We ran r²SCAN on TiCuAu2 (Pmmn) and found that its energy above hull is 60 meV/atom, its cohesive energy is 4.16 eV/atom, its states at Fermi level is 0.59 per eV per atom, its unenhanced Sommerfeld coefficient is 5.52 mJ/(mol K²), its density is 13.5 g/cm³ and its formation energy with spin-orbit coupling is -0.338 eV/atom. When Ta4Mn (I4/m) is calculated with r²SCAN, the energy above hull is 62 meV/atom, the cohesive energy is 7.01 eV/atom, the states at Fermi level is 0.79 per eV per atom, the unenhanced Sommerfeld coefficient is 9.30 mJ/(mol K²), the density is 15.61 g/cm³ and the formation energy with spin-orbit coupling is -0.006 eV/atom. When Mg2Pt3In (Cmmm) is calculated with r²SCAN, the energy above hull is 7 meV/atom, the cohesive energy is 4.62 eV/atom, the states at Fermi level is 0.20 per eV per atom, the unenhanced Sommerfeld coefficient is 2.76 mJ/(mol K²), the density is 12.81 g/cm³ and the formation energy with spin-orbit coupling is -0.773 eV/atom. We ran r²SCAN on PdSbO4 (Pnc2) and found that its energy above hull is 23 meV/atom, its cohesive energy is 4.03 eV/atom, its states at Fermi level is 0.23 per eV per atom, its unenhanced Sommerfeld coefficient is 3.30 mJ/(mol K²), its density is 7.09 g/cm³ and its formation energy with spin-orbit coupling is -1.025 eV/atom.